Simulation summary

Q: What does MACE-MPA-0 (machine-learned potential) give for MnSO4 [Cmcm]?
A: The unit cell volume is 310.1 Å³ and the number of atoms in the cell is 24.

Task: estimate the r2SCAN result for the Sc-Cu compound ScCu2 [I4/mmm].
Answer: unit cell volume (6 atoms) 89.22 Å³ and volume per atom 14.87 Å³

Task: estimate the r2SCAN result for Ba3SiO5 [I4/mcm].
Answer: unit cell volume (Z = 4) 600.5 Å³

Q: What does BEEF-vdW give for Zr2Cu4ZnAl [P-3m1]?
A: The unit cell volume is 126.1 Å³ and the number of formula units Z is 1.

Q: What does LDA give for lanthanum gold arsenide (LaAuAs) [P3m1]?
A: The unit cell volume is 67.75 Å³ and the number of formula units Z is 1.

Q: What does r2SCAN+D3(BJ)+SOC give for HfAu4 [I4/mmm]?
A: The unit cell volume is 177.4 Å³ and the number of formula units Z is 2.

Task: estimate the PET-OMat-S+D3(BJ) (machine-learned potential) result for 3R-MoSSe [R3m].
Answer: unit cell volume (hexagonal axes) 166.4 Å³ and number of formula units Z 3

Q: What does PBEsol give for the Ru-Ni-Rh compound RuNiRh [I4mm]?
A: The unit cell volume is 75.01 Å³ and the number of formula units Z is 2.

Task: estimate the PBE result for rock-salt CsCl [Fm-3m].
Answer: unit cell volume 353.2 Å³ and number of atoms in the cell 8

Task: estimate the HISS+SOC result for lanthanum arsenide (La4As) [Pm-3m].
Answer: unit cell volume 202.4 Å³ and number of formula units Z 1

Q: What does HSE06 give for sodium telluride (NaTe) [P-1]?
A: The unit cell volume is 142.2 Å³ and the number of atoms in the cell is 4.

Q: What does r2SCAN+rVV10 give for cesium silver mercury chloride (Cs2Ag2HgCl6) [R-3m]?
A: The unit cell volume (hexagonal axes, Z = 3) is 1012 Å³.